Computed values

Compound, Space group, Theory, Result
U2Re2Os, R-3m, DFT (r2SCAN), net magnetic moment 1.93 μB per formula unit
Y3S4, Cmmm, DFT (r2SCAN), total spin moment 0.00 μB per formula unit
half-Heusler MgCuSb, -, hybrid DFT (HSE06), total magnetic moment per formula unit 0.00 μB
Cs2KMnF6, Fm-3m, r2SCAN+rVV10, total spin moment per formula unit 4.0 μB